Computed values

Task: estimate the HISS result for Y6AlGaN2 (No. 225).
Answer: conventional cell volume 852.8 Å³ and number of formula units Z 4

Task: estimate the r²SCAN result for SrPb2Te3 (No. 164).
Answer: conventional cell volume 216.2 Å³, number of atoms in the cell 6 and volume per atom 36.03 Å³

Task: estimate the GGA-PBE result for Ho9V4Ge (P63/mmc).
Answer: conventional cell volume (Z = 2) 703.1 Å³

Task: estimate the r²SCAN result for KNaTiO3 (No. 15).
Answer: conventional cell volume (Z = 4) 341.5 Å³

Q: What does r²SCAN give for defect chalcopyrite zinc indium selenide?
A: The conventional cell volume (14 atoms) is 384.9 Å³.

Q: What does HISS give for CaRuIrAs2 (No. 119)?
A: The conventional cell volume (Z = 2) is 184.9 Å³.

Q: What does r2SCAN+U give for AlWO4 (No. 14)?
A: The conventional cell volume is 237.6 Å³ and the number of formula units Z is 4.

Task: estimate the GGA-PBEsol result for FeCoS2 (No. 44).
Answer: conventional cell volume (16 atoms) 188.7 Å³

Task: estimate the r²SCAN result for HfV3C2As2 (No. 156).
Answer: conventional cell volume 101.8 Å³ and number of atoms in the cell 8

Task: estimate the HSE result for WMoC2 (No. 174).
Answer: conventional cell volume (12 atoms) 130.5 Å³ and volume per atom 10.88 Å³

Q: What does PET-MAD-S 1.6 (machine-learned potential) give for ZrSi5N8 (No. 6)?
A: The conventional cell volume is 160.8 Å³ and the number of formula units Z is 1.

Task: estimate the GGA-PBEsol result for HfZrO4 (I41/a).
Answer: conventional cell volume (24 atoms) 263.2 Å³ and volume per atom 10.97 Å³

Task: estimate the r²SCAN result for NaPdTl2F6 (No. 139).
Answer: conventional cell volume (Z = 2) 311.1 Å³

Q: What does optB86b-vdW give for PbGeBr2Cl2 (No. 6)?
A: The conventional cell volume is 184.1 Å³, the number of formula units Z is 1 and the volume per atom is 30.69 Å³.

Task: estimate the MACE-MPA-0 (machine-learned potential) result for Ru3Pt (No. 25).
Answer: conventional cell volume (Z = 1) 56.58 Å³ and volume per atom 14.15 Å³

Q: What does GGA-PBEsol give for ScAgCuIn (No. 216)?
A: The conventional cell volume (Z = 4) is 276.3 Å³.